First-principles data

zinc-blende HfC in F-43m; PBEsol (remark: doubtful: the gap is so narrow that the bands may be inverted); harmonic mean of the directional hole effective masses 0.726 m₀
sulvanite-type VCu3Se4; PW91; harmonic mean of the directional hole effective masses 0.610 m₀